Computed values

Q: What does r²SCAN+rVV10 give for As3Ga3In2S3 [Pmm2, No. 25]?
A: The mean Bader charge (In) is 1.21 e, the mean Bader charge (Ga) is 0.86 e, the mean Bader charge (As) is -0.78 e and the mean Bader charge (S) is -0.88 e.

Q: What does r2SCAN meta-GGA give for Ni3Rh3Sc2 [Pmmm, No. 47]?
A: The shear modulus is 71.4 GPa, the Young's modulus is 188 GPa, the Poisson ratio is 0.32, the density is 8.68 g/cm³, the hydrostatic bulk modulus is 174 GPa and the universal anisotropy index is 1.2.

Q: What does r²SCAN+rVV10 give for Pm-3n V3Sb(110) on Pnma SrY2O4(001) (remark: this method failed a lab check: work of separation)?
A: The work of separation is 2.19 J/m².

Task: estimate the r²SCAN with HSE06 band edges result for Zr on Dy's site in DyMoO4Cl [C2/m] (in the growth that favours it most) (remark: further charges may be stable).
Answer: formation energy with Fermi level at valence band top (charge +1) -1.58 eV and formation energy with Fermi level at valence band top (charge 0) 0.80 eV

Q: What does r2SCAN meta-GGA give for CaHfRh4Si4 [P4/mmm, No. 123]?
A: The states at the Fermi level is 0.21 per eV per atom.

Q: What does r2SCAN meta-GGA give for MgPd12Sc3 [P4/mmm, No. 123]?
A: The field gradient Vzz (Mg) is 0.06 ×10²¹ V/m², the field gradient's asymmetry (Mg) is 0.00, the quadrupole coupling size (Mg) is 0.299 MHz and the highest NQR line (Mg) is 0.090 MHz.

Task: estimate the PBE0 result for the Ge_Al–Zr_Al pair in α-Al2O3 [R-3c, No. 167].
Answer: transition level above valence band (+2/0) 5.06 eV, transition level above valence band (0/-1) 7.10 eV and transition level above valence band (-1/-2) 7.31 eV

Q: What does r2SCAN meta-GGA give for K2SeO4 [Fddd]?
A: The energy above hull is 14 meV/atom, the cohesive energy is 3.76 eV/atom and the density is 2.87 g/cm³.
In experiments on K2SeO4 (phase II, orthorhombic Pnam, Pnma), the density is 3.032 g/cm³.